DFT results

Calculations on ZrMnZn4 (space group F-43m) with DFT-PBEsol yield a net magnetic moment of 1.00 μB/formula unit. With LDA (VWN), we obtain for γ′-Fe4C a magnetic moment of 7.89 μB per formula unit. With r2SCAN+rVV10, we obtain for C9H13Cl2CoNS2 (space group P-1) a magnetic moment of 0.00 μB per formula unit. Calculations on lanthanum hexaboride (LaB6) (space group No. 221) with DFT-r2SCAN yield a magnetic moment of 0.00 μB/formula unit. With DFT-HSE06, we obtain for cubic antiperovskite Ca3SbN a total magnetic moment of 0.00 μB per formula unit. Calculations on layered perovskite K2SrTa2O7 with DFT-r2SCAN yield a net moment per formula unit of 0.00 μB. With DFT-r2SCAN, we obtain for Li3O (space group No. 221) a total spin moment per formula unit of 0.85 μB. With r2SCAN+rVV10, we obtain for BaZnPb (space group No. 194) a magnetic moment of 0.00 μB per formula unit.